First-principles data

When ZrNi3C4 [P63/m] is calculated with DFT (PBE), the unit cell volume (16 atoms) is 149.4 Å³.